Calculated properties

crystal & space group & theory & result \\
\hline
ZrMnKF7 & Cmcm & PBE+U & volume of the unit cell 619.2 Å³; number of formula units Z 4 \\
Zr4MoW3Si4 & C2/m & PET-MAD-S 1.6 (machine-learned potential) & volume of the unit cell 411.1 Å³; number of formula units Z 2 \\
C13H8N2O5 & Fdd2 & r2SCAN+rVV10 & cell volume (224 atoms) 2283 Å³ \\
Rb2MgCl2Br2 & I4/mmm & MACE-MPA-0 (machine-learned potential) & cell volume 450.1 Å³; number of atoms in the cell 14 \\
ordered CdS0.5Se0.5 & R-3m & GGA-PBE & volume of the unit cell (hexagonal axes, 12 atoms) 266.6 Å³; volume per atom 22.22 Å³ \\
Ga2AlN2P & Imm2 & SevenNet-l3i5 (machine-learned potential) & cell volume V (Z = 2) 165.1 Å³; volume per atom 13.76 Å³ \\
Sc3SiSe2 & Immm & mBEEF & unit cell volume (Z = 2) 249.2 Å³; volume per atom 20.76 Å³ \\
KScS2 & R-3m & r2SCAN0 & volume of the unit cell (hexagonal axes) 274.8 Å³; number of atoms in the cell 12 \\